r²SCAN with spin–orbit coupling predicts that SrAg$_{2}$SiSe$_{4}$ (I222) (remark: The undoped crystal's own electrons and holes change the coefficient by 10 μV/K or more up to 10¹⁸ per cm³ at 900 K, and the second set's often at heavier doping and lower temperature too. Those values hang on the gap, and on giving electrons and holes the same relaxation time. r2SCAN usually makes a gap too narrow. HSE06 gives these bands a gap of 0.97 eV) has an undoped Seebeck coefficient α at 300 K (scattering rate ∝ DOS) of -486 μV K⁻¹, an undoped Seebeck coefficient α at 600 K (scattering rate ∝ DOS) of -260 μV K⁻¹ and an undoped Seebeck coefficient α at 900 K (scattering rate ∝ DOS) of -170 μV K⁻¹.